DFT results

Within r²SCAN shifted to the HSE06 gap, Na3PaNp3S8 (R-3m) is found to have a refractive index at long wavelengths of 2.42, an electronic permittivity of 5.85, a refractive index at 589 nm of 2.74, a birefringence at long wavelengths of 0.432, a birefringence at 589 nm of 0.860 and an onset of direct absorption at 1 per μm of 1.58 eV.